First-principles data

Calculations on IrS2 (space group Pnma) with r²SCAN yield a cell volume of 403.9 Å³, a number of atoms in the cell of 24 and a volume per atom of 16.83 Å³.